First-principles data

Ba4O12Pu3U (space group P-1) | r2SCAN+U | ΔHf -3.41 eV per atom
BaMo2O4(PO4)2 (space group P21/c) | r2SCAN | ΔHf -2.46 eV per atom
Nb2ReS8Zr (space group P3m1) | r2SCAN+D3(BJ) | ΔHf -1.15 eV per atom
NaAuBr4·2H2O (space group Pnma) | r2SCAN+rVV10 | ΔHf -0.91 eV per atom
SrBiAlS4 (space group P21/m) | r2SCAN+rVV10 | ΔHf -1.31 eV per atom
AlGa3In2Sb6 (space group P-4m2) | PBEsol+D3(BJ) (remark: doubtful: it includes the strain energy of another functional's geometry) | ΔHf -0.01 eV per atom
InLa2Ni2 (space group Pbam) | r2SCAN+rVV10 | ΔHf -0.44 eV per atom
dimanganese nitride (Mn2N) (space group Pnnm) | WC (remark: doubtful: it includes the strain energy of another functional's geometry) | ΔHf -0.55 eV per atom